{"compound": "Au2InGaSe4", "space_group": "I-4", "method": "PBEsol+U", "unit cell volume [Å³]": 409.7, "number of atoms in the cell": 16, "volume per atom [Å³]": 25.61}
{"compound": "AlB5P6", "space_group": "Amm2", "method": "PBE+D3(BJ)", "unit cell volume [Å³]": 391.1, "number of formula units Z": 2}
{"compound": "HfZrReTc3", "space_group": "R3m", "method": "DFT-r2SCAN", "conventional cell volume (hexagonal axes) [Å³]": 305.3, "number of atoms in the cell": 18}
{"compound": "RbNa2SbO4", "space_group": "I-42m", "method": "DFT-PBEsol", "unit cell volume [Å³]": 271.7, "number of atoms in the cell": 16}
{"compound": "ScPd2Al3", "space_group": "P6/mmm", "method": "HSE03", "volume of the unit cell (Z = 1) [Å³]": 99.91, "volume per atom [Å³]": 16.65}
{"compound": "La6Pd2Ga", "space_group": "Immm", "method": "DFT-r2SCAN", "unit cell volume (36 atoms) [Å³]": 1094, "volume per atom [Å³]": 30.38}
{"compound": "CaCu2O3", "space_group": "Cmmm", "method": "DFT-HSE06", "cell volume V [Å³]": 143.9, "number of formula units Z": 2}
{"compound": "Ca2Pd4SiGeBi2", "space_group": "Amm2", "method": "DFT-HSE06", "cell volume V [Å³]": 429.1, "number of atoms in the cell": 20, "volume per atom [Å³]": 21.46}
{"compound": "Hg2Pb4SeTe5", "space_group": "P3m1", "method": "DFT-PBEsol", "unit cell volume [Å³]": 481.3, "number of formula units Z": 1, "volume per atom [Å³]": 40.10}
{"compound": "CaSrTa2O6", "space_group": "P4/mmm", "method": "DFT-PBEsol", "cell volume V (10 atoms) [Å³]": 128.0, "volume per atom [Å³]": 12.80}
{"compound": "SrNbO3", "space_group": "Imma", "method": "DFT-PBEsol", "unit cell volume [Å³]": 258.1, "number of formula units Z": 4, "volume per atom [Å³]": 12.90}
{"compound": "Y4MgPt", "space_group": "F-43m", "method": "DFT-r2SCAN", "unit cell volume (Z = 16) [Å³]": 2667}
{"compound": "MnP2", "space_group": "Pnnm", "method": "DFT-r2SCAN", "conventional cell volume [Å³]": 81.42, "number of atoms in the cell": 6, "volume per atom [Å³]": 13.57}
{"compound": "KMgNiF6", "space_group": "P42/mmc", "method": "r²SCAN+U", "unit cell volume [Å³]": 237.4, "number of atoms in the cell": 18, "volume per atom [Å³]": 13.19}
{"compound": "rutile-type CrO2", "method": "DFT-r2SCAN", "unit cell volume (6 atoms) [Å³]": 56.52}
{"compound": "Pb2GeZnTe4", "space_group": "Cmmm", "method": "DFT-r2SCAN", "cell volume [Å³]": 493.9, "number of formula units Z": 2, "volume per atom [Å³]": 30.87}
{"compound": "SnGe2Se3", "space_group": "Immm", "method": "PET-OMat-S (machine-learned potential)", "unit cell volume [Å³]": 293.0, "number of formula units Z": 2}
{"compound": "Mg5SSe4", "space_group": "Immm", "method": "MS2", "volume of the conventional unit cell (20 atoms) [Å³]": 393.2}
{"compound": "Zr2CSe MAX phase", "method": "DFT-r2SCAN", "volume of the conventional unit cell [Å³]": 132.1, "number of atoms in the cell": 8, "volume per atom [Å³]": 16.51}
{"compound": "K2PdCl4", "space_group": "P4/mmm", "method": "DFT (LDA)", "unit-cell volume [Å³]": 179.5, "number of formula units Z": 1}
{"compound": "Cm6TeO12", "space_group": "R-3", "method": "DFT-r2SCAN", "cell volume V (hexagonal axes, 57 atoms) [Å³]": 851.6}
{"compound": "Hg2ZnSSe2", "space_group": "P3m1", "method": "DFT-PBEsol", "unit cell volume (Z = 2) [Å³]": 305.2}
{"compound": "Ba2SrF6", "space_group": "Immm", "method": "DFT-PBEsol", "unit cell volume (18 atoms) [Å³]": 326.1}
{"compound": "Y6InSnC2", "space_group": "Fm-3m", "method": "r²SCAN+SOC", "unit cell volume (Z = 4) [Å³]": 941.6}
{"compound": "tetradymite (Bi2Te2S)", "space_group": "R-3m", "method": "r²SCAN+D4", "unit-cell volume (hexagonal axes) [Å³]": 483.8, "number of atoms in the cell": 15}
{"compound": "CsNa2P", "space_group": "Pmmn", "method": "DFT-HSE06", "unit cell volume [Å³]": 255.7, "number of formula units Z": 2}
{"compound": "Mg7ZnGe4", "space_group": "P-43m", "method": "DFT-PBEsol", "unit cell volume (12 atoms) [Å³]": 251.0}
{"compound": "chalcopyrite AgAlSe2", "method": "r²SCAN0", "volume of the unit cell [Å³]": 391.7, "number of formula units Z": 4, "volume per atom [Å³]": 24.48}
{"compound": "Pt2Au", "space_group": "I4/mmm", "method": "HISS", "cell volume V [Å³]": 94.88, "number of atoms in the cell": 6}
{"compound": "BaSrPt2Pb6", "space_group": "Amm2", "method": "DFT-HSE06", "unit-cell volume [Å³]": 590.6, "number of formula units Z": 2}
{"compound": "BaHfO2", "space_group": "R3m", "method": "DFT-PBE", "cell volume (hexagonal axes) [Å³]": 246.0, "number of formula units Z": 3}
{"compound": "Sn4S6TeSe", "space_group": "Pm", "method": "PET-OMAD-S+D3(BJ) (machine-learned potential)", "conventional cell volume [Å³]": 269.4, "number of formula units Z": 1}